First-principles data

| Compound | Symmetry | Case | experiment | Method | Remark | Result |
|---|---|---|---|---|---|---|
| ZnAu₄Cu₂ | I4/mmm | - | - | DFT-r2SCAN | - | ρλ along the worst axis 15.7 ×10⁻¹⁶ Ω m² |
| Co₂Ti₅ | C2/c | -1% uniaxial deformation along [010] | - | DFT-PBEsol | - | strain energy Es -0.048 meV atom⁻¹; uniaxial stress (+ tensile, − compressive) -0.637 GPa |
| MgSeO3 | Pnma | - | - | DFT-r2SCAN | - | K0 94 GPa |
| Ba5Bi2O2 | Ima2 | - | - | r²SCAN+rVV10 | - | volumetric mass density 5.93 g/cc; energy relative to the most stable decomposition products 40 meV atom⁻¹; cohesive energy 4.37 eV per atom |
| B2 AuSc | - | - | - | DFT-r2SCAN | - | N(EF) including spin-orbit coupling 0.63 per eV per atom |
| AlV₃Mn₂S₈ | R3̄m | - | - | HISS | - | average volume per atom 19.0 Å³ per atom |
| InAgKF₆ | C2 | - | - | DFT-r2SCAN | - | me* (DOS) 8.7 m_e; effective density of states for electrons at room temperature 6.4e+20 cm⁻³; E(next same-spin CB) − E(lowest CB) 3.12 eV; energy distance to the bottom of the conduction band of opposite spin 3.10 eV; mh* 13 m_e; DOS effective mass m*_DOS (holes) 8.1 m_e |
| TaScCd₂O₆ | P2₁/c | - | - | DFT-r2SCAN | - | me* (3° from [100]) 0.33 m_e; electron effective mass at 3° from the normal to the ab plane 0.38 m_e; electron m* (∥ b) 0.48 m_e |
| BiAu₃La | Cmcm | - | - | DFT-r2SCAN | - | ε2 at 3 eV excluding the intraband (Drude) term 9.6; ε2 at 5 eV excluding the intraband (Drude) term 6.9 |
| HoCsTe₂ | R3̄m | temperature: 300 | - | Boltzmann equation in r²SCAN+rVV10 | - | r2SCAN BTE lattice thermal conductivity at room temperature, averaged over x, y and z 2.17 W/(m·K); minimum over directions of the lattice thermal conductivity (LTC) at room temperature using r²SCAN with a dispersion correction 1.93 W/(m·K); lattice thermal conductivity anisotropy κ_max/κ_min at room temperature (dispersion-corrected r2SCAN) 1.19; mode-averaged phonon linewidth normalized by frequency at room temperature in r2SCAN with van der Waals corrections 1.5 %; off-diagonal fraction κOD/κL at room temperature (BTE, r2SCAN) 3.00 % |
| LaY2Pd9 | R-3m | - | - | DFT-r2SCAN | - | ε2 at 3 eV excluding the intraband (Drude) term 14; ε2 at 5 eV excluding the intraband (Drude) term 6.8 |
| CrVO5 | P21/m | - | - | r²SCAN+U+rVV10 | - | net magnetic moment μ 0.00 μB/atom |
| monoclinic zirconia | P2₁/c | Ge atom occupying a Zr lattice site neighboring a Sc atom occupying a Zr lattice site | - | DFT-HSE06 | - | binding energy Eb (energy cost of separating the pair) for Fermi level in the middle of the gap 0.10 eV; binding energy Eb (energy cost of separating the pair) for Fermi level at the conduction band minimum -0.19 eV; binding energy Eb (energy cost of separating the pair) for neutral pair from neutral constituents 0.47 eV |
| BiCuK₂ | Cmcm | - | - | DFT-r2SCAN | - | average volume per atom 34.1 Å³ per atom |
| RbNbO₅AsCl | P4/nmm | - | - | DFT-r2SCAN | - | vibrational contribution to the free energy at 50 K 62 meV atom⁻¹; vibrational contribution to the free energy at 100 K 59 meV atom⁻¹; vibrational contribution to the free energy at 200 K 44 meV atom⁻¹; vibrational contribution to the free energy at 298 K 20 meV atom⁻¹; vibrational contribution to the free energy at 600 K -88 meV atom⁻¹; vibrational contribution to the free energy at 1000 K -286 meV atom⁻¹ |
| Ni₂SiO₄ (nickel orthosilicate) | Fd3̄m | -1.6% (110) biaxial strain | - | SevenNet-0 (machine-learned potential) | - | strain energy Es 4.711 meV atom⁻¹; average in-plane stress (σxx + σyy)/2 (tensile > 0) -5.038 GPa |
| Ir₇Ni₂La₃ | R3̄m | - | - | DFT-r2SCAN | - | elastic constant C11 293 GPa; elastic constant C12 175 GPa; elastic constant C13 132 GPa; elastic constant C33 302 GPa; elastic constant C44 60.3 GPa; elastic constant C14 15.4 GPa |
| NiAuFe | I4mm | - | - | DFT-HSE06 | - | K0 126 GPa |
| Ag₂Se (silver selenide) | Pnma | - | Ag2Se (P212121): cohesive energy = 2.91 eV per atom (heats of formation), density = 8 g/cm³ | DFT-r2SCAN | - | energy above the convex hull 9 meV atom⁻¹; cohesive energy 2.88 eV per atom; volumetric mass density 8.00 g/cc |
| ZrGa₂Cl₆ | P2₁/c | - | - | r²SCAN+rVV10 | - | average volume per atom 26.5 Å³ per atom |
| Sc₂GeSe | Cmcm | - | - | DFT-r2SCAN | - | average volume per atom 19.7 Å³ per atom |
| TlMgY(101̄0) slab | P6̄2m | Tl termination above Y and, on the other side, Mg termination above TlMgY | - | DFT-r2SCAN | - | surface energy averaged over both terminations 1.18 J m⁻²; mean tensile surface stress averaged over in-plane directions 0.7 N/m |
| ZrAlHfOxNy glass (Zr:Al:Hf = 42:30:28, O:N = 90:10) | - | - | - | r²SCAN+rVV10 | a learned potential made the glass; this method failed its lab check; its conductivities tend to be low | thermal conductivity (Allen-Feldman, 100 K) 0.422 W/(m·K); thermal conductivity (Allen-Feldman, 150 K) 0.613 W/(m·K); thermal conductivity (Allen-Feldman, 200 K) 0.759 W/(m·K); thermal conductivity (Allen-Feldman, 250 K) 0.866 W/(m·K); thermal conductivity (Allen-Feldman, 400 K) 1.04 W/(m·K); thermal conductivity (Allen-Feldman, 500 K) 1.10 W/(m·K) |
| Ga₆Mn₂Hf₃ | Pmmn | - | - | DFT-r2SCAN | - | plasma frequency ωp 1.32 eV; rms band velocity at the Fermi level 1.49 ×10⁵ m/s; product of resistivity and mean free path 46.9 ×10⁻¹⁶ Ω m²; minimum unscreened plasma frequency 1.23 eV; Drude plasma energy (maximum over directions) 1.45 eV; ρ0λ along the best axis 41.6 ×10⁻¹⁶ Ω m² |
| LaTi2Co2 | I4/mmm | - | - | DFT-r2SCAN | - | elastic constant C11 157 GPa; elastic constant C12 108 GPa; elastic constant C13 87.7 GPa; elastic constant C33 128 GPa; elastic constant C44 12.8 GPa; elastic constant C66 41.7 GPa |
| Sr2SmSbO6 | P21/c | N on O's site, site 4e at 0.27 0.69 0.04 | - | r²SCAN with HSE06 band edges | 4f levels left out | (0/1−) defect level above the top of the valence band 2.47 eV; (0/1−) defect level below the bottom of the conduction band 3.16 eV |
| CoFe₃ | Pmma | - | CoFe3 (phase not stated): saturation magnetisation = 2.504 T (298 K) | DFT-r2SCAN | - | μ_0M_s 2.49 T; spin polarization ratio at the Fermi level -23 % |
| CaP4O11 | Cmce | interstitial Ca | - | r²SCAN with HSE06 band edges | further charges may be stable | (2+/0) defect level above the top of the valence band 4.02 eV; (2+/0) defect level below the bottom of the conduction band 3.39 eV |
| Sn₄Au₂Ag | C2/m | - | - | DFT-r2SCAN | - | n(Sn 5p) per atom summed over filled states 2.6; band center ε_5p − EF of occupied Sn states -3.09 eV |
| In5P3S3 | Pmm2 | - | - | DFT-HSE06 | - | theoretical VBM–CBM gap 1.73 eV |
| tetragonal BaNb₇O₉(001) on top of cubic IrP₃(100) | - | - | - | r²SCAN+rVV10 | this method failed a lab check: work of separation | interface separation energy 1.47 J m⁻² |
| PrYbSe3 | Cmcm | at 300 K | - | r²SCAN+rVV10 | - | frequency ω at which the normalized cumulative κL reaches 50% 48 cm^-1; frequency ω at which the normalized cumulative κL reaches 90% 123 cm^-1 |